Computed values

Formula; Symmetry; System; Functional; Remark; Result
TaCrBiO6; Cmm2; -; r²SCAN+U; -; heat of formation -2.3 eV per atom
matlockite-type bismuth oxybromide; -; -1.5% biaxial strain in the (001) plane; PBEsol+D3(BJ); -; directionally averaged hole effective mass (harmonic mean) 1.058 m0
potassium hydroxide (KOH); P2_1/c; electrons in the conduction band; HSE06 + SOC; -; "Seebeck coefficient S at T = 300 K and doping concentration 1e+18 cm⁻³ -394 uV/K; Seebeck coefficient S at T = 300 K and doping concentration 1e+19 cm⁻³ -204 uV/K; Seebeck coefficient S at T = 300 K and doping concentration 1e+20 cm⁻³ -63 uV/K"
ScFe2BiO6; R3; at 600 K; r²SCAN+U; -; "median MFP of heat-carrying phonons 24 nm; median group velocity of heat-carrying phonons 3.0 km/s; median relaxation time of heat-carrying phonons 8.6 ps"
IrTiO4; Cmmm; -; r2SCAN; -; density of states at the Fermi energy 0.38 per eV per atom
TaZnO3; P-1; -; r2SCAN; -; V/N 14 Å³ per atom
Ta3Si; I-4; -; r2SCAN; -; "main component Vzz of the EFG tensor at Si 2.33 ×10²¹ V/m²; Si quadrupolar asymmetry parameter ηQ 0.23"
ordered Cs0.2Na0.8Br; C2/m; -; HSE06; -; "theoretical minimum vertical gap between the valence and conduction bands 5.21 eV; theoretical band gap with SOC 5.04 eV; theoretical lowest direct bandgap including spin-orbit interaction 5.04 eV"
BaCu2Se2; Pnma; neutral Se vacancy, site 4c at 0.34 0.25 0.46, Se-rich; r2SCAN; ends as Cu on Se's site beside a vacancy of Cu; "E_f (unrelaxed) 4.33 eV; net moment change 0.0 Bohr magnetons"
Al3YN4; Cm; N(Al), site 2a at 0.75 0 0.41; HSE06; further charges may be stable; "donor level (+/0) above Ev 1.13 eV; donor level (+/0) below Ec 2.60 eV; transition level (0/2-) above Ev 2.42 eV; transition level (0/2-) below Ec 1.32 eV; triple acceptor level (2-/3-) above Ev 2.89 eV; triple acceptor level (2-/3-) below Ec 0.85 eV"
wurtzite-derived manganese germanium nitride; -; -; r2SCAN; -; "mh* (∥ c) 0.71 m0; b-axis hole effective mass 3.6 m0; a-axis hole mass mh,a 8.2 m0"
germanium dioxide (GeO2); C222_1; -; r2SCAN; -; "main component Vzz of the EFG tensor at Ge 0.97 ×10²¹ V/m²; Ge quadrupolar asymmetry parameter ηQ 0.83; size of the Ge NMR quadrupolar coupling CQ 4.59 MHz; highest NQR transition frequency for Ge 0.720 MHz"
SnGaCl3; R-3; -; r²SCAN+rVV10; -; average electron effective mass 0.92 m0
Y3Au2Zn2Si4; Immm; -; r2SCAN; -; "stiffness coefficient c11 152 GPa; stiffness coefficient c12 60.4 GPa; stiffness coefficient c13 54.7 GPa; stiffness coefficient c22 199 GPa; stiffness coefficient c23 83.3 GPa; stiffness coefficient c33 210 GPa"
Ga2CuNiY; I-4m2; -; r2SCAN; -; "stiffness coefficient c11 159 GPa; stiffness coefficient c12 71.5 GPa; stiffness coefficient c13 93.4 GPa; stiffness coefficient c33 149 GPa; stiffness coefficient c44 33.3 GPa; stiffness coefficient c66 38.0 GPa"
Ni4CuLa5Sr5O20; P1; -; r²SCAN+U; -; "main component Vzz of the EFG tensor at Cu 4.98 ×10²¹ V/m²; Cu quadrupolar asymmetry parameter ηQ 0.06; size of the Cu NMR quadrupolar coupling CQ 26.5 MHz; highest NQR transition frequency for Cu 13.3 MHz"
TcCu2Cl6; R-3; -; r²SCAN+rVV10; -; ΔE to next VB (same spin) 0.00 eV
Lu6SeS12; R-3; -; MS1; -; theoretical band gap Eg 0.0 eV
ordered ZrSe1.5S1.5; Pm; -; HSE06; -; "theoretical minimum vertical gap between the valence and conduction bands 1.34 eV; theoretical band gap with SOC 1.22 eV"
TaLaMg2O6; R-3; -; GAM; without LO-TO splitting; top zone-centre optical mode 728 1/cm
WBaS4; I4_1/a; -; PBEsol; -; "mean electronic dielectric constant ε∞ 6.131; long-wavelength index of refraction (isotropic average) 2.476; lowest zone-center optical phonon frequency (negative if imaginary) -26.31 1/cm"
bcc Nb (100)/cubic Mg3NF3 (100) interface; -; -; r²SCAN+rVV10; this method failed a lab check: work of separation; work of interfacial separation 1.36 J/m²
SnUCl6; P-31c; -; r²SCAN+U; -; "effective hole mass parallel to the ab plane 1.0 m0; mh* (∥ c) 3.9 m0"
Pmn21 Cu2HgSiSe4(010) on Fm-3m CeO2(111); -; -; r²SCAN+rVV10; -; "work of interfacial separation 0.68 J/m²; shortest interfacial contact distance 1.93 Å; interface dipole barrier 0.33 eV"
Mn9Ti2Sc; R-3m; -; r2SCAN; -; "Js 0.43 T; spin polarisation P(EF) 37 %"
Ag3CaBa2Sb4; P-4m2; -; r²SCAN+rVV10; -; "number of 5p electrons per antimony atom in filled states 4.3; DOS-weighted average of E − EF over occupied Sb 5p states -2.47 eV"
Au2WS4; I-42m; -; rVV10; -; "directionally averaged hole effective mass (harmonic mean) 0.635 m0; Voigt–Reuss–Hill shear modulus 18.08 GPa; aggregate Young's modulus Y (VRH) 45.60 GPa; elastic stiffness constant C11 100.7 GPa; elastic stiffness constant C12 20.27 GPa"
ordered RuGe0.2Si0.8; P4/mmm; -; r2SCAN; -; V/N 13 Å³ per atom
La3PSe2 (010); C2/m; 12.7 Å film; HSE12s; -; WF 2.5 eV
HgKAs; P6_3/mmc; -; r²SCAN+rVV10; -; "stiffness coefficient c11 93.1 GPa; stiffness coefficient c12 40.1 GPa; stiffness coefficient c13 11.7 GPa; stiffness coefficient c33 30.0 GPa; stiffness coefficient c44 14.7 GPa"
amorphous La2O3; -; Ga on La's site, mean over sites; r2SCAN; "the same calculation in HSE06 failed its lab check; a learned potential made the glass"; "donor level (+/0) above Ev 0.24 eV; acceptor level (0/-) above Ev 3.34 eV; double acceptor level (-/2-) above Ev 2.27 eV; transition level (0/2-) above Ev 2.81 eV"
sodium cuprate(III) (NaCuO2); Pnnm; temperature: 300; Boltzmann equation in the hybrid HSE06; -; "average lattice thermal conductivity at 300 K from the Boltzmann transport equation (HSE06) 13.67 W/m-K; smallest eigenvalue of κ_lat (HSE06, phonon BTE, T = 300 K) 3.18 W/m-K; anisotropy factor κ_lat(max)/κ_lat(min) at T = 300 K from the BTE with the HSE06 hybrid functional 10.36; average fractional linewidth Γ/ω at T = 300 K from the HSE06 phonon BTE 2.68 %; relative weight of the Wigner coherence term in κ_lat at 300 K (BTE with the HSE06 hybrid functional) 2.08 %"